PBEsol+DMFT predicts that La₂Ru₂Zn in Immm, orthorhombic has a Sommerfeld coefficient of 11.295 mJ/(mol K²).
DFT-PBEsol gives WMo₂Cr in P4/mmm, tetragonal a lowest zone-center optical phonon frequency (negative if imaginary) of 147.2 1/cm, a mean linear expansion coefficient α at 300 K of 5.260 ×10⁻⁶ K⁻¹, a basal-plane linear expansion coefficient α⊥ at 300 K of 5.590 ×10⁻⁶ K⁻¹, a linear expansion coefficient α∥c at 300 K of 4.598 ×10⁻⁶ K⁻¹, an overall Grueneisen parameter (T = 300 K) of 1.671 and a molar heat capacity at constant pressure and 300 K of 95.16 J/(mol K).
r2SCAN+rVV10 predicts that amorphous 70.9Al₂O₃–10.9P₂O₅–18.2SiO₂ (mol%) (remark: a learned potential made the glass) has a phonon entropy Sph (T = 300 K) of 1.60 k_B per atom and a zero-point energy (ZPE) of 95.9 meV atom⁻¹.
DFT-r2SCAN predicts that Ni₅Sb₂ in C2/m, monoclinic has an E_hull of 21 meV atom⁻¹, an atomisation energy per atom of 4.18 eV atom⁻¹, a density of states at the Fermi energy of 0.73 per eV per atom, a band-structure Sommerfeld coefficient γ_band of 12.04 mJ/(mol K²), a ρ of 9.58 g cm⁻³ and a formation energy E_f calculated with spin–orbit coupling (SOC) of -0.121 eV atom⁻¹. In the lab, Ni5Sb2 (β') shows a formation enthalpy of -153 kJ/mol.